r2SCAN+D3 gives Cs2AgBiBr6 (Fm-3m) a formation enthalpy of -1.30 eV atom⁻¹.

r2SCAN gives LiCa2LaSeS3 (Pnma) a formation enthalpy of -2.23 eV atom⁻¹.

AM05 gives hexagonal HfB2 a formation enthalpy of -1.09 eV atom⁻¹. In experiments on it, the formation enthalpy is -80 kcal/mol (298 K).

r2SCAN+D3(BJ) gives ZrPt2Se5Te (Cm) a formation enthalpy of -0.71 eV atom⁻¹.

r2SCAN predicts that LaCuPO (P4/nmm) has a formation enthalpy of -1.96 eV atom⁻¹.

r2SCAN gives Ni2BiTe (P-6m2) a formation enthalpy of -0.08 eV atom⁻¹.

r2SCAN gives K3B6O10Br (R3m) a formation enthalpy of -2.54 eV atom⁻¹.

r2SCAN+D3(BJ)-ATM gives BiNbO4 (P-1) a formation enthalpy of -2.32 eV atom⁻¹.

r2SCAN gives MnGa2PoO8 (Cmmm) a formation enthalpy of -1.54 eV atom⁻¹.

r2SCAN predicts that Fe5Co4 (I4/mmm) has a formation enthalpy of -0.20 eV atom⁻¹.

PET-MAD-S 1.6 (machine-learned potential) gives TiMo2S3Se3 (Cm) (remark: doubtful: it includes the strain energy of another functional's geometry) a formation enthalpy of -1.00 eV atom⁻¹.

r2SCAN predicts that CaTiO3 (P21/c) has a formation enthalpy of -3.35 eV atom⁻¹. Experiment gives CaTiO3 (Pnma) a formation enthalpy of -1660.6 kJ/mol (298 K).

r2SCAN gives Ir3PdAl4 (P4/mmm) a formation enthalpy of -0.97 eV atom⁻¹.

r2SCAN gives BaGaAlTe4 (P4/nbm) a formation enthalpy of -1.02 eV atom⁻¹.

r2SCAN+D4 predicts that GeNbTe3 (P3m1) has a formation enthalpy of -0.32 eV atom⁻¹.

r2SCAN+rVV10 predicts that TiCoZnSb2 (I4/mmm) has a formation enthalpy of -0.16 eV atom⁻¹.

r2SCAN predicts that BaSnO3 (R-3m) has a formation enthalpy of -2.35 eV atom⁻¹.

LDA gives ordered Ge0.5Si2.5C (Amm2) (remark: doubtful: it includes the strain energy of another functional's geometry) a formation enthalpy of 0.32 eV atom⁻¹.

r2SCAN predicts that Y2Ir3PtGe4 (P-4m2) has a formation enthalpy of -0.85 eV atom⁻¹.

r2SCAN predicts that Cs2KNaSn4 (Cmcm) has a formation enthalpy of -0.36 eV atom⁻¹.

r2SCAN gives SrAgPt2Sn (I-4m2) a formation enthalpy of -0.61 eV atom⁻¹.

r2SCAN predicts that YZrN2 (P4/mmm) has a formation enthalpy of -1.92 eV atom⁻¹.

r2SCAN predicts that Ba2PdPt3In4 (P-4m2) has a formation enthalpy of -0.78 eV atom⁻¹.

r2SCAN gives BaRuO4 (P21/c) a formation enthalpy of -1.81 eV atom⁻¹.

r2SCAN gives TaRu3 (Pm-3m) a formation enthalpy of -0.20 eV atom⁻¹.

PET-OMat-S (machine-learned potential) predicts that Mg2Hf2Mn (I4/mmm) has a formation enthalpy of -0.04 eV atom⁻¹.

SevenNet-l3i5+D3(BJ) (machine-learned potential) gives Sr2LaRuO6 (P-1) (remark: not the ground state) a formation enthalpy of -2.44 eV atom⁻¹.

vdW-DF3-opt2 gives Ba3Ta2Se9 (P21/c) a formation enthalpy of -1.32 eV atom⁻¹.

r2SCAN predicts that CaTaIr2Al (I-4m2) has a formation enthalpy of -0.74 eV atom⁻¹.

r2SCAN gives skutterudite Sn3Ir2Se3 (R-3) a formation enthalpy of -0.53 eV atom⁻¹.

HSE06+D3 predicts that gamma-GaSe has a formation enthalpy of -0.67 eV atom⁻¹. In experiments on GaSe (phase not stated), the formation enthalpy is -38.5 kcal/mol (298 K).

OFR2 predicts that SrZn2InSi (I4mm) (remark: doubtful: it includes the strain energy of another functional's geometry) has a formation enthalpy of -0.32 eV atom⁻¹.